{"formula": "Au5Ga2Ge2(100) surface", "sg": "C2/m, No. 12", "case": "film 10.7 angstroms in thickness", "xc": "DFT-HSE06", "remark": "doubtful", "work function [eV]": 4.5}
{"formula": "α-arsenic(III) telluride", "sg": "C2/m, No. 12", "case": "zirconium substitutional on tellurium (Zr_Te) (site 1 of 3), 1 out of 18", "xc": "DFT (LDA)", "remark": "doubtful: it includes the strain energy of another functional's geometry", "substitution energy E_sub [eV]": -0.1}